Calculated properties

Calculations on Hg2SiS4 [I-42m, no. 121] with r2SCAN+rVV10 yield a gap slope with pressure of 112 meV/GPa, a calculated gap slope with log volume of -4.29 eV, a calculated least direct gap slope with log volume of -1.28 eV and a hydrostatic bulk modulus of 38.1 GPa.
With PBEsol, we obtain for a Pt substitutional on Pd (site 3 of 3) in Pd5Sn [C2/m, no. 12] (sublattice concentration 1/30) a density of states within about 0.4 eV of the Fermi level of 0.818 states/eV per atom.
Calculations on a (10-11) slab of HfNbC2 [R-3m, no. 166] (outermost layer Hf, subsurface C and, on the other side, outermost layer C, subsurface Nb) with r²SCAN yield a mean surface energy of 3.34 J/m² and a mean tensile surface stress averaged over directions of 0.7 N/m.
Calculations on Rb2K2CdSb2 [R-3m] with r2SCAN+rVV10 yield a quadrupole coupling size (K) of 3.94 MHz, a highest NQR line (K) of 1.97 MHz, a field gradient Vzz (Cd) of -27.8 ×10²¹ V/m², a field gradient's asymmetry (Cd) of 0.00, a field gradient Vzz (Sb) of 16.6 ×10²¹ V/m² and a field gradient's asymmetry (Sb) of 0.00.
Calculations on CaInAlS4 [Cmcm, no. 63] with r²SCAN yield a vibrational free energy (50 K) of 41 meV/atom, a vibrational free energy (100 K) of 38 meV/atom, a vibrational free energy (200 K) of 22 meV/atom, a vibrational free energy (298 K) of -4 meV/atom, a vibrational free energy (600 K) of -124 meV/atom and a vibrational free energy (1000 K) of -341 meV/atom.
Calculations on Ag2AsS2 [C2/m, no. 12] with r²SCAN yield a mean interband ε2 from 800 to 2500 nm of 3.4.
With r2SCAN+U, we obtain for NaYCoWO6 [P21, no. 4] a mean spins with what they induce (Co) of 3 μB.
Calculations on Ge3Ir2S3 [R-3, no. 148] (carriers: holes) with a thermal average over PBEsol's bands (fitted to HSE06's) yield a holes' conductivity mass on HSE06's bands of 0.185 mₑ.
With r2SCAN+rVV10, we obtain for TaICl3 [Immm, no. 71] a mean Bader charge (Ta) of 2.06 e, a mean Bader charge (I) of -0.39 e and a mean Bader charge (Cl) of -0.56 e.
Calculations on a neutral Ba vacancy in BaAuZn2Ge [I4mm] (25-atom cell, from the pure elements) with r2SCAN-L (remark: doubtful: it includes the strain energy of another functional's geometry) yield a formation energy of 3.12 eV.
Calculations on Pb3SnHg2Te6 [Cmmm, no. 65] with MACE-MPA-0 (machine-learned potential) (remark: without LO-TO splitting) yield a highest zone-center phonon of 99 cm-1.
With r²SCAN, we obtain for Cu2SnSSe2 [Cmc21, no. 36] a lowest optical phonon at the zone centre (negative if imaginary) of 45.11 cm⁻¹, a mean lattice thermal conductivity at 300 K of 5.820 W/(m K) and a mean lattice thermal conductivity at 300 K with a single isotope of each element of 5.874 W/(m K).